With r²SCAN+rVV10, quasi-harmonic to first order, at constant pressure, with the electrons' part, if any, we obtain for Cd4Te3Se [P-43m] a r2SCAN isobaric heat capacity at room temperature of 194.4 J/(mol K). Calculations on Mg2Ag5Zn [Pbam] with DFT (r2SCAN) yield a convex hull distance ΔE_hull of 11 meV atom⁻¹, an E_coh of 2.53 eV atom⁻¹, a density of states at the Fermi level of 0.26 per eV per atom, an unrenormalized Sommerfeld coefficient γ0 of 4.96 mJ/(mol K²) and a mass density of 7.94 g/cm³.